Simulation summary

When orthorhombic Ga3Zr2 [Fdd2, orthorhombic] (partner: Cu(001), face: (1 0 1)) is calculated with r2SCAN meta-GGA, the work of adhesion Wad on Cu(001) (r2SCAN) is 2.68 J m⁻² and the r2SCAN wetting ratio with Cu(001) is 0.766.